Calculated properties

Rh3HoB2 (space group P6/mmm, #191); r2SCAN; E_above_hull 0.0 meV per atom; electronic DOS g(EF) 0.35 per eV per atom; bare Sommerfeld coefficient 4.98 mJ/(mol K²); theoretical density 10.56 g/cm³
Pt3Ni8W (space group Pm, #6); r2SCAN; E_above_hull 85 meV per atom; cohesive energy 5.23 eV/atom; electronic DOS g(EF) 0.89 per eV per atom; bare Sommerfeld coefficient 25.2 mJ/(mol K²); theoretical density 13.85 g/cm³; formation energy with SOC -0.036 eV/atom